First-principles data

NaLiPbBr4 (Imma) was studied in HSE06 hybrid DFT, where its computed energy band gap equals 4.02 eV.
Within HSEsol, Ti3MoWAl (I4/mmm) is found to have a computed energy band gap of 0.00 eV.